Simulation summary

## K7(P6O18)(NO3)·H2O [P1]
DFT-r2SCAN results
K 3p PDOS per atom integrated over occupied states: 6.0
VBM-referenced center of mass of the occupied K 3p partial DOS: -10.93 eV
P 3p PDOS per atom integrated over occupied states: 1.2
VBM-referenced center of mass of the occupied P 3p partial DOS: -5.47 eV
N 2p PDOS per atom integrated over occupied states: 1.8
VBM-referenced center of mass of the occupied N 2p partial DOS: -7.59 eV

## Bi2(SO4)3 [P21/c]
DFT-r2SCAN results
O 2p PDOS per atom integrated over occupied states: 4.9
VBM-referenced center of mass of the occupied O 2p partial DOS: -3.02 eV

## Ag1 F6 Mg1 [P-1]
DFT-r2SCAN results
Ag 4d PDOS per atom integrated over occupied states: 8.6
VBM-referenced center of mass of the occupied Ag 4d partial DOS: -4.79 eV
F 2p PDOS per atom integrated over occupied states: 5.6
VBM-referenced center of mass of the occupied F 2p partial DOS: -2.48 eV

## B1 Ni1 Rh1 [C2/m]
DFT-r2SCAN results
Ni 3d PDOS per atom integrated over occupied states: 8.8
DOS-weighted average of E − EF over occupied Ni 3d states: -2.01 eV
Rh 4d PDOS per atom integrated over occupied states: 8.2
DOS-weighted average of E − EF over occupied Rh 4d states: -3.21 eV
B 2p PDOS per atom integrated over occupied states: 2.5
DOS-weighted average of E − EF over occupied B 2p states: -5.19 eV